DFT results

crystal, symmetry, system, functional, remark, result
beta-CSi, -, Al atom occupying a Si lattice site paired with an Al atom occupying a Si lattice site, HSE06 hybrid DFT, -, charge-state transition level (0/−1) referenced to the VBM 0.09 eV; charge-state transition level (0/−1) under the CBM 2.13 eV; charge-state transition level (−1/−2) referenced to the VBM 0.87 eV; charge-state transition level (−1/−2) under the CBM 1.36 eV
beta-GaNaO₂, -, Na monovacancy, HSE06 hybrid DFT, -, charge-state transition level (0/−1) referenced to the VBM 0.98 eV; charge-state transition level (0/−1) under the CBM 3.67 eV
FSTb, P4/nmm, native Tb interstitial, DD-RSH-CAM, further charges may be stable; 4f levels left out, charge-state transition level (+3/+2) referenced to the VBM 2.43 eV; charge-state transition level (+3/+2) under the CBM 0.21 eV; charge-state transition level (+2/+1) referenced to the VBM 2.55 eV; charge-state transition level (+2/+1) under the CBM 0.09 eV; charge-state transition level (+1/0) referenced to the VBM 2.61 eV; charge-state transition level (+1/0) under the CBM 0.02 eV
β-Ga2O3, C2/m, In on Ga's site next to Ti on Ga's site, HSE06 hybrid DFT, -, charge-state transition level (+1/0) referenced to the VBM 3.54 eV; charge-state transition level (+1/0) under the CBM 0.64 eV